Calculated properties

| Crystal | Space group | System | Method | Remark | Result |
|---|---|---|---|---|---|
| yttrium disilicide | P6/mmm | Ru_{Si}, 1 in every 16 substituted | r2SCAN+SOC | - | N(E) within ~0.4 eV of EF 0.395 states/eV per atom |
| HfSiW | Pnma | Ni_{W}, 1 in every 8 substituted | r2SCAN | - | N(E) within ~0.4 eV of EF 0.393 states/eV per atom |
| sudovikovite (platinum diselenide) | - | - | r2SCAN+D3(BJ) | - | N(E) within ~0.4 eV of EF 0.189 states/eV per atom |
| Co2Ni8Rh | C2/m | (010) biaxial strain, ε∥ = -2.4%, ε⊥ = 0 | r2SCAN | - | N(E) within ~0.4 eV of EF 0.987 states/eV per atom; near-EF spin polarization -69.09 %; largest local magnetic moment (spin contribution) 1.902 Bohr magnetons |
| C2Hf3Se2Ti | P-3m1 | - | SCAN+rVV10 | - | N(E) within ~0.4 eV of EF 0.223 states/eV per atom |
| As3Sc8SiTe4 | R-3m | neutral Si_{Te} (site 2 of 2), 32-atom simulation cell | HSEsol | - | N(E) within ~0.4 eV of EF 0.265 states/eV per atom |
| GeNb2Ni2Si | Pmc21 | - | r2SCAN | - | N(E) within ~0.4 eV of EF 0.591 states/eV per atom |
| MnPd4Sc5 | P4/mmm | collinear AFM, moments changing sign from one (100) plane to the next | HSE06 | - | N(E) within ~0.4 eV of EF 0.533 states/eV per atom |
| Ca2Pt3NiSi4 | P-4m2 | neutral Si vacancy (site 2 of 3), 30-atom cell | PBEsol | - | N(E) within ~0.4 eV of EF 0.533 states/eV per atom |
| Pd5V3 | Cmmm | neutral Vac_{Pd} (site 3 of 3), 32-atom simulation cell | r2SCAN | doubtful: the cells may be in different spin or electronic states, so their differences needn't come from the stated change | N(E) within ~0.4 eV of EF 0.925 states/eV per atom; total magnetization of the cell 20.47 Bohr magnetons |
| half-Heusler MgNiSb | - | Cd_{Mg}, 25% Cd substitution | HISS | - | N(E) within ~0.4 eV of EF 0.347 states/eV per atom |
| C5Ta3Zr2 | R-3m | O_{C} (site 3 of 3), 20% O substitution | MGGAC | - | N(E) within ~0.4 eV of EF 0.369 states/eV per atom |
| MoSi2-type Ti2Pd | I4/mmm | V substituting for Ti, 5.56% V | r2SCAN | doubtful: the average over energy may be far from the value at the Fermi level itself, and can even change the other way | N(E) within ~0.4 eV of EF 0.739 states/eV per atom |
| La4PSbBi2 | P2/m | - | r2SCAN+D3(BJ) | - | N(E) within ~0.4 eV of EF 0.155 states/eV per atom |
| Ag3CuTi4Zr4 | Cm | (010) in-plane biaxial strain of +3% | LDA | - | N(E) within ~0.4 eV of EF 0.949 states/eV per atom |
| Al3Co2Mo | P4/mmm | - | PBEsol | - | N(E) within ~0.4 eV of EF 0.687 states/eV per atom |
| Al3MoRu4 | Cmmm | - | r2SCAN | - | N(E) within ~0.4 eV of EF 0.331 states/eV per atom |
| InNi3 | P63/mmc | - | BLYP | - | N(E) within ~0.4 eV of EF 1.123 states/eV per atom; largest local magnetic moment (spin contribution) 0.163 Bohr magnetons |
| Hf2Ni4P4Zr | I-42m | - | HISS | - | N(E) within ~0.4 eV of EF 0.172 states/eV per atom |
| GaIn3N2Sb2 | Cm | - | r2SCAN | - | N(E) within ~0.4 eV of EF 0.147 states/eV per atom |
| As2CuPdSr2 | P-6m2 | - | vdW-DF-cx | doubtful | N(E) within ~0.4 eV of EF 0.270 states/eV per atom |
| AuCu14Zn | Amm2 | neutral Cu vacancy (site 1 of 7), 48-atom cell | r2SCAN | - | N(E) within ~0.4 eV of EF 0.290 states/eV per atom |
| AlGa4InNSb5 | Cm | - | HSE06 | - | N(E) within ~0.4 eV of EF 0.099 states/eV per atom |
| Cu4FeGa3S8 | C2 | - | PBEsol | doubtful: it relaxed to a cell whose proportions differ from the given one's by over 8% | N(E) within ~0.4 eV of EF 0.299 states/eV per atom; near-EF spin polarization -12.95 %; largest local magnetic moment (spin contribution) 3.107 Bohr magnetons |